At the r2SCAN level, Hf2CrFe3 [R-3m] shows a maximum sphere-projected spin moment of 2.28 μ_B.

At the r2SCAN level, a dilute Co solute in Fe2MnAl [I4mm] (remark: it replaces Fe) shows a solution enthalpy at the solid solubility limit of 0.40 eV, a misfit volume ΔV of -1.0 Å³ per solute atom and a solute magnetic moment of 1.6 μ_B.

According to r2SCAN, Ho1 Zn2 [Imma, No. 74] has an E_f of -0.46 eV/atom.

At the r2SCAN+U level, F3 Mo1 [R-3c, No. 167] (calculated at 600 K) shows a κ_ph of 4.4 W m-1 K-1, a lattice thermal conductivity κ_pure of isotopically pure material of 4.4 W m-1 K-1, a lattice contribution to the thermal conductivity with 100 nm grains of 3.8 W m-1 K-1, a lattice thermal diffusivity of 1.6 mm²/s, an isochoric volumetric heat capacity of 2.78 MJ/(m³ K) and a heat-capacity-weighted anharmonic phonon linewidth as a percentage of frequency of 5.6.

According to r2SCAN+SOC, C12H8CdN2O3S2 [P-1, No. 2] has a spin-orbit-induced spin splitting in the valence band of 0.00 meV, a valence-band spin-splitting coefficient α of 0.00 eV Å, a spin-orbit-induced spin splitting in the conduction band of 0.00 meV and a spin-splitting parameter α of the conduction band of 0.00 eV Å.

At the r2SCAN+rVV10 level, a film of rock-salt MgO (100) on cubic Mg3NF3 (100) shows an ideal work of separation of 2.10 J m-2, a smallest cross-interface atomic separation of 2.11 angstrom and an interface dipole potential of -0.83 eV.

At the HLE17 level, O6 Te1 W1 [P-3, No. 147] (remark: doubtful) shows a harmonic average of the effective mass of holes over crystal directions of 8.793 m_0.

At the r2SCAN+SOC level, CoNi5As [P4/mmm] shows an orbital contribution to the Co magnetic moment with spins oriented along the c axis of 0.086 μ_B and a cobalt orbital moment m_orb for S ∥ a of 0.077 μ_B.